First-principles data

We ran r2SCAN meta-GGA on Ca$_2$RuPdN in P4/mmm and found that its CIE 1976 lightness is 82, its a* is 3, its b* value is 14 and its C* is 15.